Calculations on PdBiSbO$_6$ [P-31c, #163] with r2SCAN yield a highest phonon frequency of 668 cm-1, a mean phonon frequency of 359 cm-1, a Debye temperature of the mean phonon frequency of 689 K, a widest phonon gap of 127 cm-1, a zero point energy of 66.8 meV/atom and an isochoric specific heat at 298 K of 0.319 J/(g K).